DFT results

At the r2SCAN+rVV10 level, a random solid solution of Cd₀.₃₇₅Zn₀.₆₂₅GeAs₂ in I-42d, tetragonal shows a mean first-shell distance R for Cd–As pairs of 2.60 angstrom and a mean first-shell distance R for Zn–As pairs of 2.46 angstrom.

According to r²SCAN, Rb₂AuPuO₆ in I4/mmm, tetragonal has a net magnetic moment μ of 0.00 Bohr magnetons per atom.

According to vdW-DF-cx, AlNbO₄ (aluminium niobate) in C2/c, monoclinic has a volume of 9.5 Å3/atom.

According to r²SCAN, CaSn₂Te₃ in P-3m1, trigonal has a volume of 32.8 Å3/atom.